crystal, symmetry, functional, remark, result
GaNY₃, No. 221, vdW-DF2, -, unit cell volume 112.6 Å³; number of atoms in the cell 5
InSi, No. 38, DFT (PBEsol), -, unit cell volume 333.2 Å³; number of atoms in the cell 16
As₄Os₃Sb₂, No. 14, r2SCAN meta-GGA, -, unit cell volume 334.4 Å³; number of atoms in the cell 18
BrHTl, No. 71, DFT (PBEsol), doubtful, unit cell volume 353.2 Å³; number of atoms in the cell 12
MnO₃Sr₂, No. 15, r2SCAN meta-GGA, not the ground state, unit cell volume (Z = 8) 750.8 Å³
CoCuTi₂, No. 99, DFT (PBEsol), -, unit cell volume (4 atoms) 53.15 Å³
BiHf₂KO₆, No. 38, DFT (PBEsol), -, unit cell volume 282.2 Å³; number of formula units Z 2
Mg5PdAl, P4/mmm, HISS, -, unit cell volume 144.1 Å³; number of atoms in the cell 7; volume per atom 20.58 Å³